Within r²SCAN, CuNbO3 (R3c, No. 161) is found to have a cell volume V (hexagonal axes, 30 atoms) of 333.0 Å³ and a volume per atom of 11.10 Å³.
Within PBE+D3(BJ), Au4Ga4S3Se5 (P3m1, No. 156) is found to have a unit cell volume of 392.8 Å³ and a number of formula units Z of 1.